Computed values

Q: What does DFT-r2SCAN give for tetragonal Ca2Au7Zn (space group P-4m2)?
A: The Bader partial charge averaged over Ca sites is 1.48 e, the Bader partial charge averaged over Au sites is -0.50 e and the Bader partial charge averaged over Zn sites is 0.56 e.

Task: estimate the DFT-r2SCAN result for monoclinic MgNi2In2 (space group P2_1/m).
Answer: Bader partial charge averaged over Mg sites 1.57 e, Bader partial charge averaged over Ni sites -0.83 e and Bader partial charge averaged over In sites 0.04 e

Task: estimate the r2SCAN+rVV10 result for orthorhombic BeHCl (space group Cmc2_1).
Answer: Bader partial charge averaged over Be sites 1.69 e, Bader partial charge averaged over H sites -0.84 e and Bader partial charge averaged over Cl sites -0.86 e

Task: estimate the r2SCAN+U+rVV10 result for NiSO3·6H2O (space group R3).
Answer: Bader partial charge averaged over Ni sites 1.44 e, Bader partial charge averaged over H sites 0.64 e, Bader partial charge averaged over S sites 2.60 e and Bader partial charge averaged over O sites -1.30 e

Task: estimate the DFT-r2SCAN result for Sc3ZrO (space group Cm).
Answer: Bader partial charge averaged over Sc sites 1.06 e, Bader partial charge averaged over Zr sites -1.65 e and Bader partial charge averaged over O sites -1.54 e

Q: What does r2SCAN+rVV10 give for La6RhBr10 (space group P-1)?
A: The Bader partial charge averaged over La sites is 1.65 e, the Bader partial charge averaged over Rh sites is -2.50 e and the Bader partial charge averaged over Br sites is -0.74 e.

Task: estimate the DFT-r2SCAN result for cubic GdYAgIn (space group F-43m).
Answer: Bader partial charge averaged over Gd sites 1.32 e, Bader partial charge averaged over Y sites 1.54 e, Bader partial charge averaged over Ag sites -1.22 e and Bader partial charge averaged over In sites -1.64 e

Q: What does DFT-r2SCAN give for YbBCO (Ba2YbCu3O7)?
A: The Bader partial charge averaged over Ba sites is 1.55 e, the Bader partial charge averaged over Yb sites is 2.14 e, the Bader partial charge averaged over Cu sites is 1.12 e and the Bader partial charge averaged over O sites is -1.23 e.

Q: What does DFT-r2SCAN give for BaMg2Zn6 (space group Immm)?
A: The Bader partial charge averaged over Ba sites is 1.26 e, the Bader partial charge averaged over Mg sites is 1.50 e and the Bader partial charge averaged over Zn sites is -0.71 e.

Task: estimate the r2SCAN+U result for trigonal Sr3Fe2SnO9 (space group P-3m1).
Answer: Bader partial charge averaged over Sr sites 1.64 e, Bader partial charge averaged over Fe sites 1.98 e, Bader partial charge averaged over Sn sites 2.58 e and Bader partial charge averaged over O sites -1.27 e

Q: What does r2SCAN+rVV10 give for trigonal RbSrIrCl6 (space group P312)?
A: The Bader partial charge averaged over Rb sites is 0.88 e, the Bader partial charge averaged over Sr sites is 1.63 e, the Bader partial charge averaged over Ir sites is 1.07 e and the Bader partial charge averaged over Cl sites is -0.60 e.

Q: What does r2SCAN+rVV10 give for monoclinic K2Sc2HfTe6 (space group C2/m)?
A: The Bader partial charge averaged over K sites is 0.80 e, the Bader partial charge averaged over Sc sites is 1.70 e, the Bader partial charge averaged over Hf sites is 1.90 e and the Bader partial charge averaged over Te sites is -1.15 e.

Q: What does DFT-r2SCAN give for Zr3Fe8Sn (space group R3m)?
A: The Bader partial charge averaged over Zr sites is 1.36 e, the Bader partial charge averaged over Fe sites is -0.47 e and the Bader partial charge averaged over Sn sites is -0.30 e.

Task: estimate the r2SCAN+rVV10 result for trigonal KNaNbCl6 (space group P-31c).
Answer: Bader partial charge averaged over K sites 0.87 e, Bader partial charge averaged over Na sites 0.88 e, Bader partial charge averaged over Nb sites 2.22 e and Bader partial charge averaged over Cl sites -0.66 e

Task: estimate the r2SCAN+rVV10 result for monoclinic Ba2PbAsP (space group P2_1/m).
Answer: Bader partial charge averaged over Ba sites 1.32 e, Bader partial charge averaged over Pb sites 0.28 e, Bader partial charge averaged over As sites -1.39 e and Bader partial charge averaged over P sites -1.54 e

Q: What does r2SCAN+rVV10 give for triclinic C7H4N3OTl (space group P-1)?
A: The Bader partial charge averaged over Tl sites is 0.79 e, the Bader partial charge averaged over C sites is 0.38 e, the Bader partial charge averaged over O sites is -0.70 e, the Bader partial charge averaged over N sites is -1.03 e and the Bader partial charge averaged over H sites is 0.08 e.

Task: estimate the DFT-r2SCAN result for tetragonal Sc4RuIr (space group P4/mmm).
Answer: Bader partial charge averaged over Sc sites 1.27 e, Bader partial charge averaged over Ru sites -2.49 e and Bader partial charge averaged over Ir sites -2.58 e

Task: estimate the r2SCAN+rVV10 result for triclinic C13H13IO4S (space group P-1).
Answer: Bader partial charge averaged over C sites 0.18 e, Bader partial charge averaged over H sites 0.08 e, Bader partial charge averaged over O sites -1.22 e, Bader partial charge averaged over S sites 1.37 e and Bader partial charge averaged over I sites 0.10 e

Q: What does DFT-r2SCAN give for monoclinic MnPdTiSe4 (space group Cm)?
A: The Bader partial charge averaged over Mn sites is 1.13 e, the Bader partial charge averaged over Pd sites is 0.19 e, the Bader partial charge averaged over Ti sites is 1.67 e and the Bader partial charge averaged over Se sites is -0.75 e.

Task: estimate the r2SCAN+rVV10 result for trigonal AsI3 (space group P-31m).
Answer: Bader partial charge averaged over As sites 0.65 e and Bader partial charge averaged over I sites -0.22 e

Task: estimate the DFT-r2SCAN result for rhombohedral SrIrAl2 (space group R-3m).
Answer: Bader partial charge averaged over Sr sites 1.39 e, Bader partial charge averaged over Ir sites -4.45 e and Bader partial charge averaged over Al sites 1.53 e

Task: estimate the r2SCAN+U result for monoclinic Cu2ZnB2O6 (space group P2_1/c).
Answer: Bader partial charge averaged over Cu sites 1.23 e, Bader partial charge averaged over Zn sites 1.41 e, Bader partial charge averaged over B sites 2.42 e and Bader partial charge averaged over O sites -1.45 e

Q: What does DFT-r2SCAN give for Ba6IrIn2 (space group P21/c)?
A: The Bader partial charge averaged over Ba sites is 0.98 e, the Bader partial charge averaged over Ir sites is -1.88 e and the Bader partial charge averaged over In sites is -1.87 e.

Task: estimate the DFT-r2SCAN result for orthorhombic SrLaPdAu (space group Amm2).
Answer: Bader partial charge averaged over Sr sites 1.33 e, Bader partial charge averaged over La sites 1.43 e, Bader partial charge averaged over Pd sites -1.34 e and Bader partial charge averaged over Au sites -1.42 e

Q: What does r2SCAN+rVV10 give for Ca4PI5 (space group C2/m)?
A: The Bader partial charge averaged over Ca sites is 1.49 e, the Bader partial charge averaged over P sites is -2.06 e and the Bader partial charge averaged over I sites is -0.78 e.

Q: What does r2SCAN+rVV10 give for Na2Li3TlI6 (space group C2/m)?
A: The Bader partial charge averaged over Na sites is 0.87 e, the Bader partial charge averaged over Li sites is 0.91 e, the Bader partial charge averaged over Tl sites is 0.55 e and the Bader partial charge averaged over I sites is -0.84 e.

Q: What does DFT-r2SCAN give for monoclinic CeCoC2 (space group Cc)?
A: The Bader partial charge averaged over Ce sites is 1.68 e, the Bader partial charge averaged over Co sites is 0.18 e and the Bader partial charge averaged over C sites is -0.93 e.

Q: What does r2SCAN+U give for monoclinic NiB2O4 (space group C2/c)?
A: The Bader partial charge averaged over Ni sites is 1.39 e, the Bader partial charge averaged over B sites is 2.43 e and the Bader partial charge averaged over O sites is -1.56 e.

Q: What does r2SCAN+rVV10 give for monoclinic InVSe2 (space group Cm)?
A: The Bader partial charge averaged over In sites is 0.57 e, the Bader partial charge averaged over V sites is 1.35 e and the Bader partial charge averaged over Se sites is -0.96 e.

Q: What does DFT-r2SCAN give for orthorhombic BaSbO2Cl (space group Cmcm)?
A: The Bader partial charge averaged over Ba sites is 1.62 e, the Bader partial charge averaged over Sb sites is 1.87 e, the Bader partial charge averaged over O sites is -1.33 e and the Bader partial charge averaged over Cl sites is -0.83 e.

Task: estimate the DFT-r2SCAN result for tetragonal Ga2Al2Sn (space group P4/mbm).
Answer: Bader partial charge averaged over Ga sites -0.56 e, Bader partial charge averaged over Al sites 0.58 e and Bader partial charge averaged over Sn sites -0.04 e

Task: estimate the DFT-r2SCAN result for monoclinic Ti5Cu2Ga5 (space group C2/m).
Answer: Bader partial charge averaged over Ti sites 1.14 e, Bader partial charge averaged over Cu sites -0.73 e and Bader partial charge averaged over Ga sites -0.85 e